Within rVV10, monoclinic NbMn2Te6 in No. 12 (-0.8% biaxial strain parallel to (010)) is found to have a longest Mn–X distance (X = first-shell neighbor) of 2.734 Å and a (010) out-of-plane strain of 0.293 %.
Ir4Mn in C2/m (at 2 GPa) was studied in GGA-PBEsol, where its longest Mn–X distance (X = first-shell neighbor) equals 2.686 Å and its relative volume change equals -0.587 %.
orthorhombic MnO2 in No. 58 (+1% biaxial strain parallel to (001)) was studied in GGA-PBEsol, where its longest Mn–X distance (X = first-shell neighbor) equals 1.894 Å and its (001) out-of-plane strain equals -0.700 %.